First-principles data

With r2SCAN+rVV10, we obtain for triclinic C5H11N2O5P [P-1] a mean atoms-in-molecules (AIM) basin volume for C of 9.7 Å³, a mean atoms-in-molecules (AIM) basin volume for H of 3.5 Å³, a mean atoms-in-molecules (AIM) basin volume for P of 2.9 Å³, a mean atoms-in-molecules (AIM) basin volume for O of 18.0 Å³ and a mean atoms-in-molecules (AIM) basin volume for N of 15.7 Å³.